| crystal | symmetry | theory | result |
|---|---|---|---|
| AgCdGaTe3 | Cm | HSE06 | calculated E_g^dir 0.74 eV |
| CaPt4P6 | C2/c | HSE06 | calculated E_g^dir 0.86 eV; calculated energy gap including spin-orbit interaction 0.72 eV; calculated min. direct gap (incl. SOC) 0.89 eV |
| C3H9Cl2CuNO2 | P21/c | r2SCAN+rVV10 | calculated E_g^dir 1.36 eV |
| ordered Mg0.5Zn0.5Se | P3m1 | GW (G0W0 from r2SCAN) | calculated E_g^dir 3.33 eV; quasi-particle pole strength at the valence band top 0.78; quasi-particle pole strength at the conduction band bottom 0.81; calculated energy gap including spin-orbit interaction 3.21 eV; calculated min. direct gap (incl. SOC) 3.21 eV |
| ReBrCl3 | C2/m | HSE06 | calculated E_g^dir 2.39 eV |
| Sr5Cr3O12Cl | P63 | r2SCAN+U | calculated E_g^dir 0.57 eV |
| Cs2LiMo3F12 | R-3m | HSE06 | calculated E_g^dir 3.96 eV |
| CaSnF6 | R-3 | HSE06 | calculated E_g^dir 7.90 eV |